First-principles data

tetragonal KLi2VO4 (I-42m), at a pressure of 2.5 GPa
functional: DFT (r2SCAN)
lowest zone-center optical phonon frequency (negative if imaginary): 165.5 1/cm
one-third of the trace of the high-frequency dielectric tensor: 3.109
mean long-wavelength refractive index: 1.763
double refraction (n_e − n_o): 0.040

Y2Ru3Cu (R-3m)
functional: MACE-MPA-0 (machine-learned potential)
lowest zone-center optical phonon frequency (negative if imaginary): 70.69 1/cm

tetragonal CdCuOS (P4/nmm), +1.5% equibiaxial strain in (100), other strain components zero
functional: DFT (PBEsol)
lowest zone-center optical phonon frequency (negative if imaginary): 25.94 1/cm

TeS2 (C2)
functional: HSE06+D3
lowest zone-center optical phonon frequency (negative if imaginary): 108.5 1/cm

trigonal selenium, under biaxial strain of -0.75% in the (10-10) plane
functional: HSE06+D3
lowest zone-center optical phonon frequency (negative if imaginary): 86.80 1/cm

CdCo3O4 (R-3m)
functional: DFT (PBEsol)
remark: not the ground state
lowest zone-center optical phonon frequency (negative if imaginary): 66.56 1/cm

Mg3Pd6Ag2Au (C2/m), +1.6% biaxial strain in the (001) plane, other dimensions held
functional: EAM (force field)
remark: doubtful: it relaxed to a cell whose proportions differ from the given one's by over 8%
lowest zone-center optical phonon frequency (negative if imaginary): 49.96 1/cm

cubic Ba2LuVO6 (Fm-3m)
functional: PET-OMAD-S (machine-learned potential)
lowest zone-center optical phonon frequency (negative if imaginary): 51.86 1/cm

orthorhombic Ta3Rh5 (Cmmm), under biaxial strain of -1.6% in the (001) plane
functional: DFT (PBEsol)
lowest zone-center optical phonon frequency (negative if imaginary): 95.08 1/cm

trigonal PNO (P3_2)
functional: DFT (r2SCAN)
lowest zone-center optical phonon frequency (negative if imaginary): 169.0 1/cm
mean κ_lat (T = 300 K): 17.25 W/(m K)
basal-plane (⊥ c) lattice thermal conductivity at T = 300 K: 12.98 W/(m K)
κ_ph ∥ c at 300 K: 25.80 W/(m K)
orientation-averaged phonon thermal conductivity at 300 K for isotopically pure material: 17.27 W/(m K)

cubic TiZrZn2 (Fm-3m)
functional: MACE-MPA-0 (machine-learned potential)
lowest zone-center optical phonon frequency (negative if imaginary): 129.8 1/cm

In3PSb2 (Pmm2)
functional: PET-OMat-S (machine-learned potential)
lowest zone-center optical phonon frequency (negative if imaginary): 32.14 1/cm
mean κ_lat (T = 300 K): 6.541 W/(m K)
orientation-averaged phonon thermal conductivity at 300 K for isotopically pure material: 6.561 W/(m K)

orthorhombic Ag3Al5 (Fmm2)
functional: EAM (force field)
lowest zone-center optical phonon frequency (negative if imaginary): 78.90 1/cm

tetragonal HfNbRuZn (I4/mmm), under +3.38% shear between [001] and [110]
functional: MACE-MPA-0 (machine-learned potential)
remark: doubtful: it relaxed to a cell whose proportions differ from the given one's by over 8%
lowest zone-center optical phonon frequency (negative if imaginary): 70.95 1/cm

rhombohedral NaBiHf2O6 (R3), uniaxial strain ∥ [11-20]: +1%
functional: DFT (PBEsol)
lowest zone-center optical phonon frequency (negative if imaginary): 101.5 1/cm
one-third of the trace of the high-frequency dielectric tensor: 5.086
mean long-wavelength refractive index: 2.255

trigonal V2Ru (P-3m1)
functional: MACE-MPA-0 (machine-learned potential)
lowest zone-center optical phonon frequency (negative if imaginary): 173.5 1/cm

trigonal InBNP (P3m1), at a pressure of 10 GPa
functional: DFT (r2SCAN)
lowest zone-center optical phonon frequency (negative if imaginary): 129.4 1/cm

trigonal PbCd2SSe2 (P3m1)
functional: DFT (LDA)
lowest zone-center optical phonon frequency (negative if imaginary): 55.99 1/cm

orthorhombic Na2CuAs (Cmcm), uniaxial strain ∥ [001]: +1%
functional: DFT (PBEsol)
lowest zone-center optical phonon frequency (negative if imaginary): 90.55 1/cm

MnPt3Ni4 (P4/mmm)
functional: DFT (r2SCAN)
remark: not the ground state; doubtful
lowest zone-center optical phonon frequency (negative if imaginary): 59.51 1/cm

tetragonal CuAlSnTe4 (I-4)
functional: DFT (PBEsol)
lowest zone-center optical phonon frequency (negative if imaginary): 51.07 1/cm

monoclinic MgB2SeS3 (Cm), under biaxial strain of +0.75% in the (100) plane
functional: hybrid DFT (HSE06)
lowest zone-center optical phonon frequency (negative if imaginary): 93.01 1/cm

trigonal Be5MgS4Te2 (P3m1)
functional: DFT (PBEsol)
lowest zone-center optical phonon frequency (negative if imaginary): 46.79 1/cm

tetragonal PtPdAgSi (P4mm)
functional: DFT (PBEsol)
lowest zone-center optical phonon frequency (negative if imaginary): 70.73 1/cm
phonon-limited basal-plane resistivity at 300 K: 8.822 μΩ·cm
ρ_c (phonon-limited, 300 K): 8.048 μΩ·cm
dimensionless electron–phonon coupling λ_el-ph: 0.261
average distance an electron travels between collisions at 300 K: 16.71 nm

trigonal KTlS (P3m1)
functional: DFT (r2SCAN)
lowest zone-center optical phonon frequency (negative if imaginary): 84.56 1/cm
one-third of the trace of the high-frequency dielectric tensor: 5.082
mean long-wavelength refractive index: 2.254
double refraction (n_e − n_o): -0.260

Ca2GeSe3 (P-3m1)
functional: PET-OMAD-S (machine-learned potential)
lowest zone-center optical phonon frequency (negative if imaginary): 54.02 1/cm

LaZr3 (P4/mmm)
functional: DFT (PBEsol)
lowest zone-center optical phonon frequency (negative if imaginary): 60.11 1/cm
phonon-limited basal-plane resistivity at 300 K: 53.73 μΩ·cm
ρ_c (phonon-limited, 300 K): 71.00 μΩ·cm
dimensionless electron–phonon coupling λ_el-ph: 1.407
average distance an electron travels between collisions at 300 K: 1.549 nm

alpha-quartz silica (P3_221), under biaxial strain of +1% in the (0001) plane
functional: DFT (r2SCAN)
lowest zone-center optical phonon frequency (negative if imaginary): 124.2 1/cm
mean κ_lat (T = 300 K): 5.830 W/(m K)
basal-plane (⊥ c) lattice thermal conductivity at T = 300 K: 4.698 W/(m K)
κ_ph ∥ c at 300 K: 8.095 W/(m K)
orientation-averaged phonon thermal conductivity at 300 K for isotopically pure material: 5.843 W/(m K)
experimental value: unstrained SiO2 (quartz, P3121): thermal conductivity 9 W/(m K) (typical rounded value); unstrained SiO2 (α-quartz, P3121): thermal conductivity 7.5 W/(m K) (in the basal plane, 250 K), thermal conductivity 8.8 W/(m K) (single crystal, along c, 350 K)

YScF6 (Fm-3m)
functional: DFT (PBEsol)
lowest zone-center optical phonon frequency (negative if imaginary): 28.79 1/cm
one-third of the trace of the high-frequency dielectric tensor: 2.106
mean long-wavelength refractive index: 1.451
double refraction (n_e − n_o): 0.000

trigonal MgCd2S3 (P3m1), under biaxial strain of +2.4% in the (0001) plane
functional: DFT (PBEsol)
lowest zone-center optical phonon frequency (negative if imaginary): 41.95 1/cm
mean κ_lat (T = 300 K): 10.61 W/(m K)
basal-plane (⊥ c) lattice thermal conductivity at T = 300 K: 12.00 W/(m K)
κ_ph ∥ c at 300 K: 7.837 W/(m K)
orientation-averaged phonon thermal conductivity at 300 K for isotopically pure material: 10.96 W/(m K)

rhombohedral copper(III) fluoride (R-3c), under biaxial strain of +1.2% in the (10-10) plane
functional: DFT (r2SCAN)
lowest zone-center optical phonon frequency (negative if imaginary): 90.93 1/cm

tetragonal In2AlP2As (I4/mmm)
functional: BEEF-vdW
lowest zone-center optical phonon frequency (negative if imaginary): 52.56 1/cm